{"formula": "monoclinic Cd₂Zn₆S₇Se", "sg": "Cm, #8", "xc": "PBEsol", "unit cell volume (32 atoms) [Å³]": 670.3}
{"formula": "tetragonal MnPt₆Si", "sg": "P4/mmm, #123", "xc": "MACE-MPA-0 (machine-learned potential)", "remark": "not the ground state", "unit-cell volume [Å³]": 120.3, "number of atoms in the cell": 8}
{"formula": "monoclinic Ta₂S₅", "sg": "C2/m, #12", "xc": "PET-OMAD-S (machine-learned potential)", "remark": "doubtful: it relaxed to a cell whose proportions differ from the given one's by over 8%", "unit cell volume [Å³]": 334.2, "number of atoms in the cell": 14}
{"formula": "cubic tin telluride", "xc": "r2SCAN", "volume of the unit cell (8 atoms) [Å³]": 259.2, "volume per atom [Å³]": 32.40}